Calculated properties

Task: estimate the r2SCAN meta-GGA result for La3MnFeS7 (space group P63).
Answer: electron effective mass m* 45.00 m_e

Q: What does r2SCAN meta-GGA give for Be2PH (space group Pm)?
A: The electron effective mass m* is 0.37 m_e.

Task: estimate the r2SCAN+rVV10 result for Cs3RbK2H6 (space group C2/m).
Answer: electron effective mass m* 0.52 m_e

Task: estimate the r2SCAN meta-GGA result for K2YScTe4 (space group P2/m) (remark: doubtful).
Answer: electron effective mass m* 0.64 m_e

Q: What does r2SCAN+rVV10 give for Tl2NpGeS4 (space group P2/m)?
A: The electron effective mass m* is 4.40 m_e.

Task: estimate the r2SCAN meta-GGA result for NbTeO5 (space group P1).
Answer: electron effective mass m* 1.20 m_e

Q: What does r2SCAN meta-GGA give for Sr2InVO6 (space group Fm-3m)?
A: The electron effective mass m* is 2.70 m_e.

Task: estimate the r2SCAN+U result for Sr2NiPdO5 (space group Cmc21).
Answer: electron effective mass m* 1.40 m_e